{"compound": "Li3Hg", "space_group": "No. 225", "method": "DFT (r2SCAN)", "Δ_SC [meV]": 0.41, "relative spread of the superconducting gap [%]": 31, "London length λ_L [nm]": 39, "superconducting coherence length [nm]": 240, "electronic specific heat coefficient γ including electron-phonon enhancement [mJ/(K² mol of formula units)]": 6.7, "spin-summed Fermi-level DOS [per eV per atom]": 0.39}
{"compound": "Nb6RuIn", "space_group": "No. 200", "method": "DFT (r2SCAN)", "Δ_SC [meV]": 0.59, "relative spread of the superconducting gap [%]": 39, "London length λ_L [nm]": 72, "superconducting coherence length [nm]": 72, "electronic specific heat coefficient γ including electron-phonon enhancement [mJ/(K² mol of formula units)]": 23, "spin-summed Fermi-level DOS [per eV per atom]": 0.76}
{"compound": "Cu3Au-type MgPt3", "method": "PBEsol+SOC", "Δ_SC [meV]": 0.15, "relative spread of the superconducting gap [%]": 39, "London length λ_L [nm]": 44, "superconducting coherence length [nm]": 380, "electronic specific heat coefficient γ including electron-phonon enhancement [mJ/(K² mol of formula units)]": 15, "spin-summed Fermi-level DOS [per eV per atom]": 1.08}
{"compound": "V5RhSi2", "space_group": "No. 115", "method": "DFT (r2SCAN)", "Δ_SC [meV]": 0.62, "relative spread of the superconducting gap [%]": 48, "London length λ_L [nm]": 64, "superconducting coherence length [nm]": 71, "electronic specific heat coefficient γ including electron-phonon enhancement [mJ/(K² mol of formula units)]": 20, "spin-summed Fermi-level DOS [per eV per atom]": 0.69}
{"compound": "Zr5Sb3As", "space_group": "No. 193", "method": "DFT (r2SCAN)", "Δ_SC [meV]": 0.80, "relative spread of the superconducting gap [%]": 47, "London length λ_L [nm]": 80, "superconducting coherence length [nm]": 52, "electronic specific heat coefficient γ including electron-phonon enhancement [mJ/(K² mol of formula units)]": 26, "spin-summed Fermi-level DOS [per eV per atom]": 0.71}
{"compound": "Hf2GaN", "space_group": "No. 194", "method": "PBEsol+SOC", "Δ_SC [meV]": 0.017, "London length λ_L [nm]": 58, "superconducting coherence length [nm]": 4900, "electronic specific heat coefficient γ including electron-phonon enhancement [mJ/(K² mol of formula units)]": 3.9, "spin-summed Fermi-level DOS [per eV per atom]": 0.31, "plasma frequency [eV]": 4.0}
{"compound": "La2Ni2Zn", "space_group": "Immm", "method": "DFT (r2SCAN)", "Δ_SC [meV]": 0.54, "relative spread of the superconducting gap [%]": 48, "London length λ_L [nm]": 77, "superconducting coherence length [nm]": 73, "electronic specific heat coefficient γ including electron-phonon enhancement [mJ/(K² mol of formula units)]": 17, "spin-summed Fermi-level DOS [per eV per atom]": 0.82}
{"compound": "CaLaCuSi3", "space_group": "No. 69", "method": "DFT (r2SCAN)", "Δ_SC [meV]": 0.069, "London length λ_L [nm]": 74, "superconducting coherence length [nm]": 970, "electronic specific heat coefficient γ including electron-phonon enhancement [mJ/(K² mol of formula units)]": 7.9, "spin-summed Fermi-level DOS [per eV per atom]": 0.40, "plasma frequency [eV]": 3.2}